First-principles data

Crystal & Space group & Case & Functional & Remark & Result \\
\hline
C$_{4}$Ca$_{3}$Co & C2/m, monoclinic & - & DFT (r2SCAN) & - & cobalt electric field gradient (V$_{zz}$) -12.3 ×10²¹ V/m²; EFG asymmetry parameter η at the Co site 0.44; unsigned quadrupole coupling constant (QCC) of Co 125 MHz; highest Co NQR frequency 26.3 MHz \\
C9H20O4S2 & P-1 & - & r²SCAN+rVV10 & - & electron density-of-states effective mass 1.1 mₑ; N$_{c}$ at 300 K 2.8e+19 per cm³; energy distance from the lowest conduction band to the next 0.25 eV; hole effective mass 5.5 mₑ; hole DOS effective mass 5.9 mₑ; effective density of states for holes at T = 300 K 3.6e+20 per cm³ \\
pyrite-type CoSe$_{2}$ & - & - & AM05 & - & Co spin moment 0.00 μ_B \\
AgSe$_{2}$Te & I4/mmm, tetragonal & - & DFT (r2SCAN) & - & free-carrier plasma frequency 7.09 eV; rms band velocity at the Fermi level 9.60 ×10⁵ m/s; ρ·λ 10.6 ×10⁻¹⁶ Ω m²; minimum plasma frequency 7.09 eV; maximum plasma frequency 7.11 eV; resistivity–mean free path product along the best axis 10.4 ×10⁻¹⁶ Ω m² \\
In$_{2}$ScZr & Pmmm, orthorhombic & - & DFT (r2SCAN) & - & ⟨V$_{Bader}$⟩(Sc) 13.5 Å³; ⟨V$_{Bader}$⟩(Zr) 19.2 Å³; ⟨V$_{Bader}$⟩(In) 27.9 Å³ \\
GaMgPdSc & F-43m, cubic & - & DFT (r2SCAN) & - & λ$_{dip}$ (reflectance) 460 nm; R at the reflectance dip 27 % \\
sigma-Ta2Al & P42/mnm & - & MACE-MPA-0 (a learned potential that was trained on PBE), at its own relaxed structure and not DFT's & - & average volume per atom 17.2 Å3/atom \\
HfZrO4 & Pc & Si on Hf's site next to a vacancy of Hf, an ordered alloy & DFT (r2SCAN) & Si_Hf–v_Hf(-4) may not be converged; v_Hf can rearrange into a lower defect & E$_{bind}$ ($\mathrm{Si_{Hf}}$[0] + $\mathrm{V_{Hf}}$[4−] → ($\mathrm{Si_{Hf}}$-$\mathrm{V_{Hf}}$)[4−], positive if bound) 1.25 eV \\